DFT results

Cu5Al6 (space group Immm); r²SCAN; formation energy relative to the convex hull 49 meV atom⁻¹; cohesive energy 3.91 eV/atom; DOS at E_F 0.23 per eV per atom; unenhanced Sommerfeld coefficient γ 5.8 mJ/(mol K²); crystallographic density D_x 5.31 g cm⁻³
a-Al–Si–O (24.3 at.% Al, 13.1 at.% Si and 62.6 at.% O); r2SCAN+rVV10 (remark: a learned potential made the glass); S_vib(300 K) 1.61 k_B per atom; zero-point vibrational energy (ZPVE) 96.3 meV atom⁻¹
In2BaF8 (space group C2/m); r²SCAN; C_V at 50 K 44 J/(mol K); C_V at 100 K 119 J/(mol K); C_V at 200 K 205 J/(mol K); C_V at 298 K 238 J/(mol K); C_V at 600 K 264 J/(mol K); C_V at 1000 K 271 J/(mol K)
Ti5Co8Rh2In5 (space group I4/mmm); r2SCAN+DMFT at 600 K with a fixed double counting; spectral weight on magnetic ions normalised to the total at the poorer edge of the DMFT energy gap, assigned 0 if there is no gap or a broad band sets it 0.00 %; electronic heat capacity coefficient by DMFT 104 mJ/(mol K²)
MgSrBa3 (space group Pm-3m); r²SCAN; formation energy relative to the convex hull 85 meV atom⁻¹; cohesive energy 1.89 eV/atom; DOS at E_F 0.94 per eV per atom; unenhanced Sommerfeld coefficient γ 11.10 mJ/(mol K²); crystallographic density D_x 3.24 g cm⁻³
Al4Ta2Zr (space group I4/mmm); r²SCAN; formation energy relative to the convex hull 28 meV atom⁻¹; cohesive energy 5.56 eV/atom; DOS at E_F 0.23 per eV per atom; unenhanced Sommerfeld coefficient γ 3.78 mJ/(mol K²); crystallographic density D_x 7.64 g cm⁻³; formation energy per atom including spin-orbit coupling -0.423 eV/atom
Zr6Si2B (space group P-62m); r²SCAN; formation energy relative to the convex hull 68 meV atom⁻¹; cohesive energy 6.18 eV/atom; DOS at E_F 0.80 per eV per atom; unenhanced Sommerfeld coefficient γ 17.01 mJ/(mol K²); crystallographic density D_x 6.05 g cm⁻³
Cd3Se2S (space group Cc); r2SCAN+rVV10; C_V at 50 K 61.8 J/(mol K); C_V at 100 K 104.4 J/(mol K); C_V at 200 K 134.4 J/(mol K); C_V at 298 K 142.2 J/(mol K); C_V at 600 K 147.6 J/(mol K); C_V at 1000 K 148.8 J/(mol K)
RhCoTeO6 (space group P-31c); r2SCAN+U; formation energy relative to the convex hull 64 meV atom⁻¹; DOS at E_F 0.43 per eV per atom; unenhanced Sommerfeld coefficient γ 9.00 mJ/(mol K²); crystallographic density D_x 6.44 g cm⁻³; formation energy per atom including spin-orbit coupling -1.120 eV/atom
BiTeS (space group C2/m); r2SCAN+rVV10; formation energy relative to the convex hull 53 meV atom⁻¹; cohesive energy 2.99 eV/atom; DOS at E_F 0.05 per eV per atom; unenhanced Sommerfeld coefficient γ 0.33 mJ/(mol K²); crystallographic density D_x 6.71 g cm⁻³; formation energy per atom including spin-orbit coupling -0.187 eV/atom
CuGa3P2Se2 (space group P-4m2); a learned potential, quasi-harmonic to first order, at constant pressure, without any electrons' part, on a structure that the potential relaxed and DFT didn't; MLIP-predicted specific heat at constant pressure at 300 K 181.6 J/(mol K)
YCo2In (space group Pmma); PBEsol+DMFT; electronic heat capacity coefficient 56.36 mJ/(mol K²)
B2 PdZr (space group Pm-3m); r²SCAN; formation energy relative to the convex hull 103 meV atom⁻¹; cohesive energy 5.47 eV/atom; DOS at E_F 1.08 per eV per atom; unenhanced Sommerfeld coefficient γ 5.12 mJ/(mol K²); crystallographic density D_x 8.82 g cm⁻³
MgIn4Bi (space group Cmcm); r²SCAN; formation energy relative to the convex hull 116 meV atom⁻¹; cohesive energy 2.25 eV/atom; DOS at E_F 0.48 per eV per atom; unenhanced Sommerfeld coefficient γ 6.78 mJ/(mol K²); crystallographic density D_x 7.08 g cm⁻³; formation energy per atom including spin-orbit coupling 0.023 eV/atom
γ-Zn11Rh2; r²SCAN; formation energy relative to the convex hull 0.0 meV atom⁻¹; cohesive energy 2.36 eV/atom; DOS at E_F 0.28 per eV per atom; unenhanced Sommerfeld coefficient γ 8.6 mJ/(mol K²); crystallographic density D_x 8.47 g cm⁻³
Na2Au (space group I4/mcm); r2SCAN, harmonic, at constant volume; constant-volume heat capacity at 298 K (r2SCAN, harmonic approximation) 72.6 J/(mol K)
BiAg2SbSe4 (space group I-4m2); r²SCAN; formation energy relative to the convex hull 49 meV atom⁻¹; cohesive energy 2.82 eV/atom; DOS at E_F 0.08 per eV per atom; unenhanced Sommerfeld coefficient γ 1.52 mJ/(mol K²); crystallographic density D_x 7.32 g cm⁻³; formation energy per atom including spin-orbit coupling -0.201 eV/atom
Fe2MnRbCl8 (space group C2/m); r2SCAN+U+rVV10; formation energy relative to the convex hull 73 meV atom⁻¹; DOS at E_F 0.57 per eV per atom; unenhanced Sommerfeld coefficient γ 16.1 mJ/(mol K²); crystallographic density D_x 2.74 g cm⁻³
CrAl3Mg2S8 (space group R-3m); r²SCAN; vibrational entropy S_vib at T = 50 K 13 J/(mol K); vibrational entropy S_vib at T = 100 K 66 J/(mol K); vibrational entropy S_vib at T = 200 K 203 J/(mol K); vibrational entropy S_vib at T = 298 K 315 J/(mol K); vibrational entropy S_vib at T = 600 K 540 J/(mol K); vibrational entropy S_vib at T = 1000 K 714 J/(mol K)
SnPt3 (space group P6_3/mmc); r²SCAN; formation energy relative to the convex hull 84 meV atom⁻¹; cohesive energy 5.38 eV/atom; DOS at E_F 0.47 per eV per atom; unenhanced Sommerfeld coefficient γ 4.48 mJ/(mol K²); crystallographic density D_x 17.88 g cm⁻³; formation energy per atom including spin-orbit coupling -0.270 eV/atom [lab value: SnPt3 (phase not stated): formation enthalpy -200 kJ/mol]
Ni2WSi2 (space group I4/mmm), cell parameters taken from NbNi2Si2; PBEsol+DMFT; electronic heat capacity coefficient 2.225 mJ/(mol K²)
MgCo5Ga4 (space group P4/mmm); PBEsol+DMFT; electronic heat capacity coefficient 12.43 mJ/(mol K²)
Hf3ZrC (space group Pm-3m); GGA-PBEsol; lowest zone-center optical phonon frequency (negative if imaginary) 88.42 cm^-1; average linear CTE at 300 K 5.201 ppm/°C; Grüneisen parameter at 300 K 1.101; constant-pressure heat capacity at 300 K 117.05 J/(mol K); entropy at 298.15 K 180.60 J/(mol K)
CuRu7 (space group Fm-3m); PBEsol+DMFT; electronic heat capacity coefficient 37.568 mJ/(mol K²)
Al7Au3Sm (space group R-3c); r²SCAN (remark: 4f levels left out); formation energy relative to the convex hull 5 meV atom⁻¹; DOS at E_F 0.18 per eV per atom; unenhanced Sommerfeld coefficient γ 4.6 mJ/(mol K²); crystallographic density D_x 7.78 g cm⁻³; formation energy per atom including spin-orbit coupling -0.574 eV/atom
Sn3Zr5Mg (space group P6_3/mcm); r²SCAN; formation energy relative to the convex hull 56 meV atom⁻¹; cohesive energy 4.95 eV/atom; DOS at E_F 0.77 per eV per atom; unenhanced Sommerfeld coefficient γ 16.38 mJ/(mol K²); crystallographic density D_x 7.05 g cm⁻³; formation energy per atom including spin-orbit coupling -0.508 eV/atom
CaPdAgAu (space group I-4m2); r²SCAN; formation energy relative to the convex hull 74 meV atom⁻¹; cohesive energy 3.61 eV/atom; DOS at E_F 0.25 per eV per atom; unenhanced Sommerfeld coefficient γ 2.36 mJ/(mol K²); crystallographic density D_x 10.01 g cm⁻³; formation energy per atom including spin-orbit coupling -0.489 eV/atom
(101)-oriented CoLaSb2 surface (space group P4/nmm), slab thickness = 8.0 Å; PBEsol+DMFT; electronic heat capacity coefficient 18.412 mJ/(mol K²)
rocksalt magnesium sulfide (MgS) (space group Fm-3m); r²SCAN; C_V at 50 K 5.6 J/(mol K); C_V at 100 K 22.8 J/(mol K); C_V at 200 K 39.8 J/(mol K); C_V at 298 K 44.8 J/(mol K); C_V at 600 K 48.6 J/(mol K); C_V at 1000 K 49.4 J/(mol K) [lab value: heat capacity 45.564 J/(mol K) (niningerite, 298 K)]
HfCr3Cu2Se8 (space group R-3m); r²SCAN; formation energy relative to the convex hull 6 meV atom⁻¹; cohesive energy 4.06 eV/atom; DOS at E_F 0.31 per eV per atom; unenhanced Sommerfeld coefficient γ 10.2 mJ/(mol K²); crystallographic density D_x 6.22 g cm⁻³; formation energy per atom including spin-orbit coupling -0.858 eV/atom
Y2ZnSe4 (space group Fd-3m); r2SCAN+rVV10; C_V at 50 K 62.3 J/(mol K); C_V at 100 K 124.6 J/(mol K); C_V at 200 K 158.9 J/(mol K); C_V at 298 K 167.3 J/(mol K); C_V at 600 K 172.9 J/(mol K); C_V at 1000 K 173.6 J/(mol K)
In4ZnIr2 (space group R-3m); r²SCAN; formation energy relative to the convex hull 74 meV atom⁻¹; cohesive energy 3.84 eV/atom; DOS at E_F 0.43 per eV per atom; unenhanced Sommerfeld coefficient γ 7.14 mJ/(mol K²); crystallographic density D_x 9.93 g cm⁻³; formation energy per atom including spin-orbit coupling -0.214 eV/atom